Simulation summary

Formula	Space group	Method	Result
PdHf2Te4	P-3m1	r2SCAN+rVV10	volume 26.5 A^3/atom
ZrTaRu	Cmcm	r²SCAN	C44 106 GPa; C55 75.4 GPa; C66 76.1 GPa